Within r2SCAN, a (110) slab of cubic Ni2FeO4 (space group Fd-3m, #227) (half a plane of O termination above half a plane of Ni, half a plane of O and NiFeO2) is found to have a surface energy of 1.66 J/m².
orthorhombic Sc2NbRu3 (space group Cmmm, #65) was studied in r2SCAN, where its interband ε2 (3 eV) equals 23 and its interband ε2 (5 eV) equals 15.
orthorhombic ZrNbWPd (space group Immm, #71) was studied in r2SCAN, where its lowest optical phonon at the zone centre (negative if imaginary) equals 55.77 cm⁻¹.
Within r2SCAN+U, a (111) slab of Mg2FeO2(BO3) ludwigite is found to have a surface energy of 1.35 J/m².
Within r2SCAN, monoclinic Pd2InTe (space group P2_1/c, #14) is found to have a field gradient Vzz (In) of 8.90 ×10²¹ V/m², a field gradient's asymmetry (In) of 0.25, a quadrupole coupling size (In) of 166 MHz, a highest NQR line (In) of 27.6 MHz, a field gradient Vzz (Te) of 15.7 ×10²¹ V/m² and a field gradient's asymmetry (Te) of 0.25.
orthorhombic Ru3PtGa4 (space group Pmmm, #47) was studied in r2SCAN, where its nearest neighbours (Ru–Ga) equals 2.55 Å and its nearest neighbours (Pt–Ga) equals 2.61 Å.
MgCd2ZnTe4 (space group I-4) was studied in r2SCAN+rVV10, where its mean on site force constant (Mg) equals 84 N/m, its mean on site force constant (Cd) equals 77 N/m, its mean on site force constant (Zn) equals 81 N/m and its mean on site force constant (Te) equals 107 N/m.
Within HSE06, triclinic C16H15NO (space group P1, #1) is found to have a calculated band gap of 4.65 eV.
tetragonal NbCuSi2 (space group P4/nmm, #129) was studied in r2SCAN, where its plasma energy (a) equals 2.1 eV and its plasma energy (c) equals 2.5 eV.
Within HSE06, rhombohedral TiNb3O6 (space group R-3, #148) is found to have a calculated least direct gap of 1.54 eV and a calculated band gap with spin-orbit coupling of 1.36 eV.
Within r2SCAN, orthorhombic PtZnAl (space group Cmcm, #63) is found to have a wavelength (dip in reflectance) of 570 nm and a reflectance (dip in reflectance) of 41 %.
a PrAlO3(10-14)/CuInS2(110) stack was studied in r2SCAN+rVV10 with HSE06 band edges (remark: 4f levels left out), where its valence offset (film less substrate) equals -2.91 eV and its conduction offset (film less substrate) equals 1.35 eV.
Within r2SCAN, monoclinic CaAc2ZrO6 (space group P2_1/c, #14) is found to have a distance to the next valence band of 0.00 eV.
Within r2SCAN, tetragonal BaCaIn2Al2Te8 (space group P422, #89) (-1% biaxial strain in the (001) plane) is found to have a lowest optical phonon at the zone centre (negative if imaginary) of 41.61 cm⁻¹, a mean electronic relative permittivity of 7.504 and a long-wavelength refractive index (mean over directions) of 2.739.
Within r2SCAN with HSE06 band edges, a S antisite on the N site in trigonal Hf2N2S (space group P-3m1, #164) is found to have a transition level above valence band (+1/0) of 1.75 eV and a transition level below conduction band (+1/0) of 0.01 eV.
AgW(PO4)2 (space group C2/m) was studied in r2SCAN+U and HSE06, where its strongest infrared line equals 881 cm-1, its strongest infrared line's intensity equals 4171 km/mol, its total infrared intensity equals 13410 km/mol and its highest polar longitudinal frequency equals 1283 cm-1.